Calculated properties

We ran r2SCAN+rVV10 with HSE06 band edges on Se_i in Zn3In2Se6 (R3) (under the most favorable growth conditions for the defect) and found that its formation energy in the -1 charge state with the Fermi level at the valence band maximum is 4.62 eV and its formation energy in the -2 charge state with the Fermi level at the valence band maximum is 6.48 eV.